Computed values

AlTiTaO6 (aluminum titanium tantalum oxide) (space group P42nm) by BEEF-vdW → cell volume 191.3 Å³, number of atoms in the cell 18